- monoclinic Pt2Fe2V in #12: PBEsol+DMFT electronic heat capacity coefficient γ 51.25 mJ/(mol K²)
- CdCuBi4S8 in C2/m: PBEsol+DMFT electronic heat capacity coefficient γ 13.83 mJ/(mol K²)